Calculated properties

r²SCAN gives IrScAs in Pnma a density of 10.51 g/cm³, a cohesive energy of 5.73 eV/atom and a states at Fermi level of 0.52 per eV per atom.